Computed values

PtSbSe in No. 198 by r2SCAN => N(E_F) including spin-orbit coupling 0.46 per eV per atom
SiAlBOxNy glass (Si:Al:B = 56:23:21, O:N = 60:40) by r²SCAN+rVV10 (remark: a learned potential made the glass) => harmonic heat capacity at 500 K 1.02 J g⁻¹ K⁻¹, harmonic heat capacity at 600 K 1.09 J g⁻¹ K⁻¹
InAsSe in No. 55 by r2SCAN => magnetic moment 0.00 μB/atom
V2O5 in C2/m, at 300 K by r²SCAN+rVV10 => lattice thermal conductivity κ_L in the a direction 6.8 W m⁻¹ K⁻¹, phonon thermal conductivity along b 12 W m⁻¹ K⁻¹, c-axis lattice thermal conductivity 3.9 W m⁻¹ K⁻¹ [experiment: V2O5 (Pmmn): thermal conductivity 4.4 W/(m K) (298 K)]
Pd2Ge in P4/nmm by PBEsol => ΔH_f -0.52 eV per atom
YPd₅Al₂ in No. 139 by r2SCAN => T_c using a Morel–Anderson pseudopotential μ* of 0.10 0.00 K, T_c using a Morel–Anderson pseudopotential μ* of 0.16 0.00 K
Mn₂NbGa in No. 225 by r2SCAN => theoretical band gap E_g 0.00 eV
W6Mo5Fe in P-1 by r2SCAN => zz component of the Fe electric-field-gradient tensor in its principal axis system -0.69 ×10²¹ V/m², electric field gradient asymmetry η at the iron nucleus 0.75
In5PAs4 in Imm2 by optB88-vdW => minimum optical phonon frequency ω_min at the Γ point (imaginary modes negative) 34.57 1/cm
HgCl₂ in No. 62 by r²SCAN+rVV10 => distance to the convex hull 0.0 meV per atom, cohesive energy 1.97 eV per atom, ρ 5.70 g cm⁻³, heat of formation with spin-orbit effects included -0.841 eV per atom [experiment: cohesive energy 1.84 eV per atom (heats of formation), density 5.44 g/cm³, formation enthalpy -224.3 kJ/mol, or -0.7749 eV/atom (298.15 K)]
Ba2GaTiS5 in Cmc21 by r²SCAN+rVV10 => nearest-neighbour bond length d(Ga–S) 2.22 Å, nearest-neighbour bond length d(Ti–S) 2.33 Å, nearest-neighbour bond length d(Ba–S) 3.11 Å
YScO₃ in No. 148 by r2SCAN => m_h (∥ ab) 2.8 m₀, hole effective mass along the c axis 5.0 m₀
Y₆AgAl₃ in No. 11 by r2SCAN => mean Bader effective charge Q_B of Y 1.23 e, mean Bader effective charge Q_B of Ag -2.01 e, mean Bader effective charge Q_B of Al -1.80 e
AlN, Hᵢ–Nᵢ complex by PBE0 (remark: H_i–N_i(-4) may not be converged) => pairing energy (positive if bound) for Hᵢ[-] + Nᵢ[3-] → (Hᵢ–Nᵢ)[4-] -0.79 eV
MgZnO₂ in No. 156 by r2SCAN => distance to the convex hull 89 meV per atom, cohesive energy 4.43 eV per atom, ρ 4.73 g cm⁻³
PdNb₃S₆ in No. 182 by r2SCAN => K 78.5 GPa